First-principles data

r2SCAN meta-GGA gives Sc₂Pb₃Ge [Pm] a density of states within about 0.2 eV of the Fermi level of 0.495 states/eV per atom.
DFT (PBEsol) gives Y₂Ru₃Cu [R-3m] (+3.6% biaxial strain in the (0001) plane) a density of states within about 0.2 eV of the Fermi level of 1.161 states/eV per atom, an energy relative to the unstrained cell of 38.62 meV/atom and a mean in-plane stress, positive in tension of 9.467 GPa.
HSE06 hybrid DFT gives BiTeS₂O [P4/nmm] a density of states within about 0.2 eV of the Fermi level of 0.138 states/eV per atom.
SCAN+rVV10 predicts that MgScInAl [Pmmm] has a density of states within about 0.2 eV of the Fermi level of 0.312 states/eV per atom and a mean Fermi velocity of 7.576 10⁵ m/s.
r²SCAN+rVV10 predicts that NbW₂Re₄ [I4mm] has a density of states within about 0.2 eV of the Fermi level of 0.765 states/eV per atom.
MGGAC predicts that V5MnFe4 [P4/mmm] (remark: doubtful) has a density of states within about 0.2 eV of the Fermi level of 0.752 states/eV per atom, a spin polarisation near the Fermi level of 39.39 % and a largest spin moment on one atom of 1.986 μB.
WC predicts that ZrTiSi [P4/nmm] has a density of states within about 0.2 eV of the Fermi level of 0.879 states/eV per atom.
BLYP gives LiZrCu₄ [F-43m] a density of states within about 0.2 eV of the Fermi level of 0.596 states/eV per atom.